Q: What does r2SCAN give for K3Pt4Au11 [P6/mmm]?
A: The density is 13.59 g/cm³, the energy above competing phases is 75 meV/atom, the cohesive energy is 3.64 eV/atom and the states at Fermi level is 0.55 per eV per atom.

Task: estimate the r2SCAN+rVV10 result for strontium nitride bromide [#166].
Answer: density 4.63 g/cm³ and cohesive energy 4.11 eV/atom

Task: estimate the r2SCAN+U result for CaMnO3 [R-3c].
Answer: density 4.61 g/cm³ and energy above competing phases 22 meV/atom

Task: estimate the r2SCAN+D4 result for TeIBr [#11].
Answer: density 5.22 g/cm³ and energy above competing phases 58 meV/atom

Q: What does r2SCAN give for CrB-type YbSi?
A: The density is 7.67 g/cm³, the energy above competing phases is -41 meV/atom, the cohesive energy is 4.08 eV/atom and the states at Fermi level is 0.99 per eV per atom.
When YbSi (Cmcm) is measured, the density is 8.169 g/cm³ (X-ray).

Task: estimate the r2SCAN result for TaWB2O8 [#119].
Answer: density 8.04 g/cm³, energy above competing phases 57 meV/atom and cohesive energy 6.85 eV/atom

Q: What does r2SCAN+rVV10 give for KCrSe2 [#166]?
A: The density is 4.47 g/cm³, the energy above competing phases is -63 meV/atom and the cohesive energy is 3.65 eV/atom.

Q: What does r2SCAN give for K2Ag3BH4 [#143]?
A: The density is 3.57 g/cm³, the energy above competing phases is 40 meV/atom, the cohesive energy is 2.82 eV/atom and the states at Fermi level is 0.15 per eV per atom.

Task: estimate the r2SCAN result for PdVS2 [#194].
Answer: density 5.78 g/cm³, energy above competing phases 92 meV/atom, cohesive energy 4.50 eV/atom and states at Fermi level 0.51 per eV per atom

Task: estimate the r2SCAN result for Bi4MnS7 [#12].
Answer: density 6.21 g/cm³, energy above competing phases 7 meV/atom and cohesive energy 3.29 eV/atom

Task: estimate the r2SCAN+D4 result for Si6IBr [#11] (no spin).
Answer: density 3.19 g/cm³

Q: What does r2SCAN+U give for manganese(III) chloride [#15]?
A: The density is 3.01 g/cm³ and the states at Fermi level is 0.15 per eV per atom.

Q: What does r2SCAN+rVV10 give for MgMnBr6 [R3]?
A: The density is 4.25 g/cm³ and the cohesive energy is 2.87 eV/atom.

Q: What does r2SCAN+rVV10 give for TlBiCu2O4 [#44]?
A: The density is 9.05 g/cm³, the energy above competing phases is 47 meV/atom and the cohesive energy is 3.98 eV/atom.

Q: What does r2SCAN give for CuMnFeO4 [#74]?
A: The density is 5.34 g/cm³, the energy above competing phases is 29 meV/atom and the cohesive energy is 4.86 eV/atom.

Q: What does r2SCAN give for LiTiRuGa [F-43m]?
A: The density is 6.73 g/cm³, the cohesive energy is 4.27 eV/atom and the states at Fermi level is 0.877 per eV per atom.